Computed values

Compound & Space group & Theory & Result \\
\hline
TaTcSi & No. 189 & DFT-r2SCAN & unit cell volume (Z = 3) 131.6 Å³ \\
Na$_2$Ag$_2$TiS$_4$ & No. 21 & DFT-HSE06 & volume of the conventional unit cell (Z = 2) 442.6 Å³; volume per atom 24.59 Å³ \\